| formula | space group | method | result |
|---|---|---|---|
| Ce2 O2 Sb1 | No. 139 | hybrid DFT (HSE06) | maximum magnitude of the atomic-sphere moment μ(Ce) 0.85 Bohr magnetons; maximum magnitude of the atomic-sphere moment μ(Sb) 0.13 Bohr magnetons |
| Mn3Ga2O8 | C2/m | hybrid DFT (HSE06) | maximum magnitude of the atomic-sphere moment μ(Mn) 3.28 Bohr magnetons |
| C<sub>24</sub>H<sub>32</sub>CuN<sub>4</sub>O<sub>6</sub> | No. 2 | hybrid DFT (HSE06) | maximum magnitude of the atomic-sphere moment μ(Cu) 0.73 Bohr magnetons |
| I3 Mn1 Rb1 | No. 2 | hybrid DFT (HSE06) | maximum magnitude of the atomic-sphere moment μ(Mn) 4.47 Bohr magnetons |
| Ca1 Cu1 Mg6 O8 | No. 123 | hybrid DFT (HSE06) | maximum magnitude of the atomic-sphere moment μ(Cu) 0.77 Bohr magnetons |
| Cd1 F8 Mo1 Na2 | No. 12 | hybrid DFT (HSE06) | maximum magnitude of the atomic-sphere moment μ(Mo) 1.09 Bohr magnetons |
| O8 P2 Sn1 V1 | No. 11 | hybrid DFT (HSE06) | maximum magnitude of the atomic-sphere moment μ(V) 2.24 Bohr magnetons |
| Na2Fe2Cl7 | P21 | hybrid DFT (HSE06) | maximum magnitude of the atomic-sphere moment μ(Fe) 3.92 Bohr magnetons; maximum magnitude of the atomic-sphere moment μ(Cl) 0.17 Bohr magnetons |
| I6 Nb1 Ti1 | No. 12 | hybrid DFT (HSE06) | maximum magnitude of the atomic-sphere moment μ(Nb) 1.32 Bohr magnetons; maximum magnitude of the atomic-sphere moment μ(Ti) 1.04 Bohr magnetons |
| Ag2 Cl6 Ni1 | No. 58 | hybrid DFT (HSE06) | maximum magnitude of the atomic-sphere moment μ(Ni) 1.68 Bohr magnetons; maximum magnitude of the atomic-sphere moment μ(Ag) 0.36 Bohr magnetons; maximum magnitude of the atomic-sphere moment μ(Cl) 0.14 Bohr magnetons |
| Co1 Lu1 O3 Rb1 | No. 63 | hybrid DFT (HSE06) | maximum magnitude of the atomic-sphere moment μ(Co) 2.40 Bohr magnetons |
| C6 Ca3 Fe2 Mg1 O18 | No. 2 | hybrid DFT (HSE06) | maximum magnitude of the atomic-sphere moment μ(Fe) 3.50 Bohr magnetons |
| barium nickel diphosphate | No. 2 | hybrid DFT (HSE06) | maximum magnitude of the atomic-sphere moment μ(Ni) 1.72 Bohr magnetons |
| F6 Rb3 Ru1 | No. 2 | hybrid DFT (HSE06) | maximum magnitude of the atomic-sphere moment μ(Ru) 0.66 Bohr magnetons |
| Br6 Mn1 Pd1 | No. 12 | hybrid DFT (HSE06) | maximum magnitude of the atomic-sphere moment μ(Mn) 4.45 Bohr magnetons |
| Ag2 Ce1 Cl8 K1 | No. 2 | hybrid DFT (HSE06) | maximum magnitude of the atomic-sphere moment μ(Ag) 0.15 Bohr magnetons; maximum magnitude of the atomic-sphere moment μ(Cl) 0.10 Bohr magnetons |
| rutile vanadium(IV) oxide | - | hybrid DFT (HSE06) | maximum magnitude of the atomic-sphere moment μ(V) 0.80 Bohr magnetons |
| C<sub>6</sub>H<sub>20</sub>CuN<sub>10</sub> | No. 2 | hybrid DFT (HSE06) | maximum magnitude of the atomic-sphere moment μ(Cu) 0.69 Bohr magnetons |
| Ni1 O6 Sc2 Ti1 | No. 146 | hybrid DFT (HSE06) | maximum magnitude of the atomic-sphere moment μ(Ni) 1.71 Bohr magnetons |
| Cu2 La2 O6 Sr1 | No. 139 | hybrid DFT (HSE06) | maximum magnitude of the atomic-sphere moment μ(Cu) 0.67 Bohr magnetons |
| Mg4FeO5 | P-1 | hybrid DFT (HSE06) | maximum magnitude of the atomic-sphere moment μ(Fe) 3.44 Bohr magnetons |
| C4 Fe3 K1 O12 | No. 5 | hybrid DFT (HSE06) | maximum magnitude of the atomic-sphere moment μ(Fe) 4.05 Bohr magnetons |
| F8 Fr2 Sb1 | No. 12 | hybrid DFT (HSE06) | maximum magnitude of the atomic-sphere moment μ(F) 0.48 Bohr magnetons |
| Bi2Rh2O7 | Fd-3m | hybrid DFT (HSE06) | maximum magnitude of the atomic-sphere moment μ(Rh) 0.19 Bohr magnetons |